Computed values

We ran r2SCAN+rVV10 on Fm-3m Al(111) on F-43m AlSb(111)B, fit 3 and found that its shortest interatomic distance across the interface is 2.71 Å and its interface dipole potential is -1.00 eV. We ran r2SCAN+rVV10 on P21/c Pt5Se4(001) on I41/a ZrGeO4(001) and found that its shortest interatomic distance across the interface is 2.32 Å and its interface dipole potential is 0.18 eV. We ran r2SCAN+rVV10 on cubic Co2MnSi(110) deposited on orthorhombic CaSnO3(100) and found that its shortest interatomic distance across the interface is 1.78 Å and its interface dipole potential is 0.669 eV. We ran r2SCAN+rVV10 on Fddd TiSi2(111) on P42/mnm MgF2(100) and found that its shortest interatomic distance across the interface is 2.62 Å and its interface dipole potential is -0.07 eV. We ran r2SCAN+rVV10 on trigonal GeO2(10-10) deposited on cubic Si(110) and found that its shortest interatomic distance across the interface is 1.65 Å. We ran r2SCAN+rVV10 on trigonal PtSe2(0001) deposited on orthorhombic Ag3AsS4(010) and found that its shortest interatomic distance across the interface is 2.83 Å and its interface dipole potential is -0.354 eV. We ran r2SCAN+rVV10 on C2/c Nb2O5(100) on P3121 GaPO4(0001), fit 2 and found that its shortest interatomic distance across the interface is 1.80 Å and its interface dipole potential is -1.24 eV. We ran r2SCAN+rVV10 on hexagonal MgB2(10-10) deposited on orthorhombic K2PtS2(011) and found that its shortest interatomic distance across the interface is 1.95 Å and its interface dipole potential is 2.85 eV. When cubic LaPd3(100) deposited on monoclinic AlNbO4(001) is calculated with r2SCAN+rVV10, the shortest interatomic distance across the interface is 2.25 Å. We ran r2SCAN+rVV10 on cubic LuS(100) deposited on orthorhombic AlInN2(010) [wurtzite (10-10)] and found that its shortest interatomic distance across the interface is 2.14 Å and its interface dipole potential is -1.53 eV. When hexagonal Pd2Ge(10-11) deposited on cubic ScAuSn(110) is calculated with r2SCAN+rVV10, the shortest interatomic distance across the interface is 2.60 Å and the interface dipole potential is 0.22 eV. When cubic LaPt2(111) deposited on trigonal SiO2(10-10) is calculated with r2SCAN+rVV10, the shortest interatomic distance across the interface is 2.28 Å. When Fm-3m Au(100) on I4/m Ba2CaWO6(001) is calculated with r2SCAN+rVV10, the shortest interatomic distance across the interface is 2.19 Å and the interface dipole potential is 2.54 eV. When orthorhombic Pd3B(110) deposited on tetragonal NbAs(001) is calculated with r2SCAN+rVV10, the shortest interatomic distance across the interface is 2.34 Å. When cubic Au(111) deposited on cubic Li3Sb(110), lattice match 3 is calculated with r2SCAN+rVV10, the shortest interatomic distance across the interface is 2.53 Å and the interface dipole potential is 1.26 eV. When cubic C(110) deposited on cubic TmNiSb(110) is calculated with r2SCAN+rVV10, the shortest interatomic distance across the interface is 2.08 Å. When hexagonal CdBr2(0001) [4H polytype] deposited on cubic InP(111)A, lattice match 2 is calculated with r2SCAN+rVV10, the shortest interatomic distance across the interface is 3.23 Å and the interface dipole potential is -0.224 eV. We ran r2SCAN+rVV10 on hexagonal Pd2Si(11-21) deposited on rhombohedral GeTe(11-20) and found that its shortest interatomic distance across the interface is 2.48 Å and its interface dipole potential is 0.32 eV. When cubic Rh(111) deposited on rhombohedral NaYS2(0001) is calculated with r2SCAN+rVV10, the shortest interatomic distance across the interface is 2.80 Å and the interface dipole potential is 1.93 eV. We ran r2SCAN+rVV10 on cubic Co2FeAl(100) deposited on rhombohedral NaLuS2(10-14) and found that its shortest interatomic distance across the interface is 2.31 Å and its interface dipole potential is 0.94 eV. We ran r2SCAN+rVV10 on F-43m GaSb(100) on I-4m2 KGa3(112) and found that its shortest interatomic distance across the interface is 2.46 Å. When Pnma PtGe(001) on Pnma SrZrO3(010) is calculated with r2SCAN+rVV10, the shortest interatomic distance across the interface is 1.88 Å and the interface dipole potential is 1.72 eV. We ran r2SCAN+rVV10 on hexagonal Ru(10-10) deposited on tetragonal ZnCN2(100) and found that its shortest interatomic distance across the interface is 1.97 Å and its interface dipole potential is 0.45 eV. When cubic Si(111) deposited on orthorhombic ScAlN2(010) [wurtzite (10-10)] is calculated with r2SCAN+rVV10, the shortest interatomic distance across the interface is 1.80 Å. We ran r2SCAN+rVV10 on cubic LaSn3(110) deposited on orthorhombic YScO3(001) and found that its shortest interatomic distance across the interface is 2.30 Å and its interface dipole potential is 0.35 eV. When cubic LaMg(100) deposited on trigonal CaMg2Sb2(0001) is calculated with r2SCAN+rVV10, the shortest interatomic distance across the interface is 3.12 Å and the interface dipole potential is -0.240 eV. We ran r2SCAN+rVV10 on tetragonal Sn(110) deposited on hexagonal GaN(10-10) and found that its shortest interatomic distance across the interface is 2.23 Å and its interface dipole potential is 0.10 eV. We ran r2SCAN+rVV10 on Pm-3m HfIr3(110) on Pmc21 ScAlN2(110) [wurtzite (10-10)] and found that its shortest interatomic distance across the interface is 2.02 Å and its interface dipole potential is 1.64 eV. When tetragonal WB(001) deposited on rhombohedral Al2O3(01-12) is calculated with r2SCAN+rVV10, the shortest interatomic distance across the interface is 1.50 Å and the interface dipole potential is 0.89 eV. When Im-3 IrSb3(110) on F-43m BP(110) is calculated with r2SCAN+rVV10, the shortest interatomic distance across the interface is 2.19 Å. We ran r2SCAN+rVV10 on Pm-3m CsCl(110) on Pn-3m Cu2O(110) and found that its shortest interatomic distance across the interface is 2.15 Å. We ran r2SCAN+rVV10 on cubic ScSe(100) deposited on orthorhombic Sb2S3(100) and found that its shortest interatomic distance across the interface is 2.48 Å and its interface dipole potential is -0.808 eV.